DFT results

With r²SCAN+rVV10, we obtain for I-42m Zr3GeO8(001) on P2/c InTaO4(010) a work of separation of 2.34 J/m^2, a shortest interatomic distance across the interface of 2.17 Å and an interfacial dipole shift of 0.88 eV.
Calculations on a film of Gd₃BiO₃(100) on TiCoSb(110) with r²SCAN+rVV10 yield a work of separation of 2.05 J/m^2, a shortest interatomic distance across the interface of 1.94 Å and an interfacial dipole shift of -1.31 eV.
With r²SCAN+rVV10, we obtain for a film of Sn(110) on LaSb(100) a work of separation of 0.887 J/m^2, a shortest interatomic distance across the interface of 2.96 Å and a junction contact potential of 0.659 eV.
With r²SCAN+rVV10, we obtain for I-42m Cu2CdSnTe4(101) on P63/mmc MoTe2(0001) a work of separation of 0.250 J/m^2, a shortest interatomic distance across the interface of 3.67 Å and an interfacial dipole shift of 0.402 eV.
With r²SCAN+rVV10, we obtain for a film of ZnTe(110) on CuGaS₂(110) a work of separation of 0.321 J/m^2, a shortest interatomic distance across the interface of 2.39 Å and an interfacial dipole shift of -0.491 eV.
Calculations on Fm-3m AgBr(100) on Pnnm RuP2(101) with r²SCAN+rVV10 yield a work of separation of 1.13 J/m^2, a shortest interatomic distance across the interface of 2.45 Å and an interfacial dipole shift of -0.56 eV.
Calculations on P42/mnm MgF2(110) on P-4m2 InGaSb2(100) [zincblende (110)] with r²SCAN+rVV10 yield a work of separation of 0.616 J/m^2, a shortest interatomic distance across the interface of 2.37 Å and an interfacial dipole shift of 0.376 eV.
With r²SCAN+rVV10, we obtain for a film of TiN(100) on CsF(100) (remark: this method failed a lab check: work of separation) a work of separation of 0.511 J/m^2.
With r²SCAN+rVV10, we obtain for a film of Pd₂Si(112̄1) on AlSb(110) (remark: this method failed a lab check: work of separation) a work of separation of 1.40 J/m^2.
With r²SCAN+rVV10, we obtain for P-4m2 AlGaAs2(100) [zincblende (110)] on P-4m2 Ga2AsP(100) [zincblende (110)] a work of separation of 2.07 J/m^2, a shortest interatomic distance across the interface of 2.37 Å and a potential step due to the interface dipole of -0.11 eV.
With r²SCAN+rVV10, we obtain for Mg₂Tl₂Se₅ (2L) (remark: this method failed a lab check: work of separation) a work of separation of 0.28 J/m^2.
With r²SCAN+rVV10, we obtain for a film of NiSb(101̄0) on Pb(111) a work of separation of 1.14 J/m^2, a shortest interatomic distance across the interface of 2.77 Å and a junction contact potential of 1.04 eV.